Crystal  Symmetry  System  Functional  Remark  Result
La8C3NCl4  No. 166  -  r2SCAN  -  small-sphere absorption in water over the 400–700 nm range 15 μm²/μm³; small-sphere absorption in water over the 700–1350 nm range 16 μm²/μm³
Ba-Bi compound Ba2Bi3  No. 127  -  r2SCAN+rVV10  -  free-carrier plasma frequency 3.14 eV; RMS Fermi velocity 5.05 ×10⁵ m/s; interconnect figure of merit ρλ 26.6 ×10⁻¹⁶ Ω m²; ħω_p,min 2.60 eV; plasma frequency along the direction where it is highest 3.38 eV; ρ0λ along the best axis 23.8 ×10⁻¹⁶ Ω m²
Mg-Mn-Pt compound MgMnPt6  No. 123  -  r2SCAN  -  average Bader charge of Mg 1.66 e; average Bader charge of Mn 1.13 e; average Bader charge of Pt -0.47 e
monoclinic BiO2(001)/monoclinic La2SiO5(010) junction  -  -  r2SCAN+rVV10 with HSE06 band edges  -  valence band discontinuity ΔEv (positive if higher in BiO2) -0.31 eV; conduction band discontinuity ΔEc (positive if higher in BiO2) -4.24 eV
silver zinc telluride AgZnTe2  No. 8  -  BEEF-vdW  doubtful: it includes the strain energy of another functional's geometry  configurational energy (I-42d ordering taken as zero) -9.451 meV atom⁻¹
SrAg2SiS4  No. 121  -  r2SCAN+rVV10  -  volume 22 Å^3/atom
cristobalite-like GeSe2  I-42d  Sb on Ge's site  r2SCAN+rVV10 with HSE06 band edges  -  number of singly occupied orbitals in the +1 charge state 0.00; number of singly occupied orbitals in the 0 charge state 1; number of singly occupied orbitals in the -1 charge state 0.00
fresnoite (Ba2TiSi2O8)  -  neutral v_O center, site 4c at 0.37 0.87 0.79, O-rich  r2SCAN  -  energy of formation 5.7 eV
beta-MnO2  No. 136  -  r2SCAN+U  -  1D u_rms(Mn) at 0 K 0.033 Å; 1D u_rms(O) at 0 K 0.051 Å
RbIn3Br6  P21/c  -  r2SCAN+rVV10  -  E above hull 40 meV atom⁻¹; atomisation energy per atom 2.85 eV atom⁻¹; theoretical density 4.43 g/cm³
magnesium aluminum tin oxide MgAl2SnO6  No. 146  -  PBEsol  -  bulk modulus 192 GPa
erbium silver uranium sulfide ErAgUS4  No. 74  -  r2SCAN+rVV10  -  site-projected moment m(U), neglecting 4f moments 1.90 μ_B
Ba2SnAsP  No. 11  -  r2SCAN+rVV10  -  nearest-neighbour bond length d(Sn–As) 2.65 Å; nearest-neighbour bond length d(Sn–P) 2.69 Å; nearest-neighbour bond length d(Ba–P) 3.23 Å; nearest-neighbour bond length d(Ba–As) 3.27 Å
silver palladium oxide AgPdO3  No. 65  -  r2SCAN  -  net magnetization 0.1 μ_B/atom
Hf-Ni-Zn compound HfNi2Zn  No. 225  -  r2SCAN  -  volume 14 Å^3/atom
Hf-Pd-Ga compound HfPd3Ga2  No. 164  -  r2SCAN  -  free-carrier plasma frequency 4.39 eV; RMS Fermi velocity 5.31 ×10⁵ m/s; interconnect figure of merit ρλ 14.6 ×10⁻¹⁶ Ω m²; ħω_p,min 3.20 eV; plasma frequency along the direction where it is highest 4.87 eV; ρ0λ along the best axis 12.0 ×10⁻¹⁶ Ω m²